According to LDA, Ni2MnGa in I4/mmm has a net magnetic moment of 3.80 μB per formula unit. At the r2SCAN level, Mn5Fe4Ge2Se5 in I4/mmm (remark: the magnetic order is undecided) shows a total magnetic moment of 15.08 μB/formula unit.